Computed values

compound  space group  functional  heat capacity at constant volume (50 K) [J/(mol K)]  heat capacity at constant volume (100 K) [J/(mol K)]  heat capacity at constant volume (200 K) [J/(mol K)]  heat capacity at constant volume (298 K) [J/(mol K)]  heat capacity at constant volume (600 K) [J/(mol K)]  heat capacity at constant volume (1000 K) [J/(mol K)]
Gd2NCl3  Pbcn  DFT-r2SCAN  45.6  89.4  123.0  135.0  145.8  148.2
Rb2MnP2S6  P2_1/c  r²SCAN+rVV10  90  156  214  240  264  271
CaAlH5  P21/c  DFT-r2SCAN  9.8  28.0  52.5  74.2  123.2  151.2
marinite Li2Co(SO4)2  -  r²SCAN+U  30  84  161  209  278  306
Cs2NaMnF6 (cesium sodium manganese fluoride)  I4/mmm  r²SCAN+U  65  138  202  224  242  247
C4H4O4N2  P2_1/c  r²SCAN+rVV10  45  78  119  153  234  286
PS2  C2  r²SCAN+rVV10  16.5  33.3  54.6  63.9  71.7  73.8
ZnNiAlO4 (zinc nickel aluminum oxide)  C2/c  r²SCAN+U  9.1  35.7  90.3  123.9  158.9  168.7
Ba4CaMn2MoO12  R3m  r²SCAN+U  98  200  330  398  468  486
NbVF6 (niobium vanadium fluoride)  P-1  r²SCAN+U  36.0  86.4  143.2  168.0  190.4  196.0
MgFeP4O12  C2/c  r²SCAN+U  38  106  216  283  380  419
RbCuMnTe2 (rubidium copper manganese telluride)  I-4m2  r²SCAN+rVV10  67.5  101.5  117.5  121.5  124.0  124.5
calcite-type InBO3  R-3c  DFT-r2SCAN  10.0  31.0  61.0  79.0  105.5  116.5
Gd2CuO4  Cmce  DFT-r2SCAN  26.6  66.5  119.7  144.2  165.9  171.5
LaY3Sc4O12  Pm  DFT-r2SCAN  52  156  316  396  468  488
Cu2ZnSiTe2Se2  C2  DFT-r2SCAN  72.0  133.6  175.2  188.0  196.8  198.4
Ca2MnN3 (calcium manganese nitride)  C2/c  DFT-r2SCAN  15.6  50.4  94.8  115.8  138.6  145.2
MnAlO3 (manganese aluminum oxide)  P-1  r²SCAN+U  4.0  22.0  62.0  87.0  113.0  120.0
Np(P2S6)2  I4_1/a  DFT-r2SCAN  104  199  306  355  403  416
LiSO3F  C2/m  r²SCAN+rVV10  26.4  46.8  77.4  97.8  127.8  140.4
Sc3GaN (scandium gallium nitride)  Pm-3m  DFT-r2SCAN  19.0  55.5  92.5  107.0  119.5  123.0
Ca2GaVO6 (calcium gallium vanadium oxide)  P2_1/c  DFT-r2SCAN  21  75  155  194  233  243
CdBeO2 (cadmium beryllium oxide)  I-42d  DFT-r2SCAN  13.2  26.4  51.6  69.2  90.0  96.0
Li4SrP2 (lithium strontium phosphide)  R-3m  DFT-r2SCAN  23.1  68.6  126.0  149.1  167.3  172.2